First-principles data

compound	space group	functional	result
intermetallic Hf8CuRuRh2	#139	DFT-r2SCAN	conventional cell volume (24 atoms) 444.9 Å³
Cu2MgSiS4	#31	DFT (LDA)	volume of the conventional unit cell 284.0 Å³; number of atoms in the cell 16
CaGeO3	I41/a	DFT-HSE06	cell volume 1944 Å³; number of atoms in the cell 160
Ca3PdV12O32 (calcium palladium vanadium oxide)	#2	DFT-HSE06	cell volume V (Z = 1) 640.3 Å³; volume per atom 13.34 Å³
Zr4C3	Cmmm	PET-OMAD-S (machine-learned potential)	cell volume V 203.3 Å³; number of atoms in the cell 14; volume per atom 14.52 Å³
Ta3VO10 (tantalum vanadium oxide)	#6	MACE-MPA-0+D3(BJ) (machine-learned potential)	volume of the conventional unit cell (Z = 1) 191.1 Å³; volume per atom 13.65 Å³
intermetallic Cu4In	#87	SG4	unit cell volume 132.2 Å³; number of formula units Z 2
intermetallic CaLi	#221	DFT-HSE06	conventional cell volume (2 atoms) 64.88 Å³
rock-salt PrN	#225	DFT-PBE	conventional cell volume 142.7 Å³; number of atoms in the cell 8; volume per atom 17.84 Å³
Fe2Co3Ag3	P4mm	DFT-r2SCAN	unit cell volume (Z = 1) 110.1 Å³
intermetallic SrMgCu4Sn2	#166	DFT-PBEsol	conventional cell volume (hexagonal axes, Z = 3) 447.5 Å³
intermetallic Cu5Hg2Al	#139	vdW-DF3-opt2	unit cell volume 227.4 Å³; number of formula units Z 2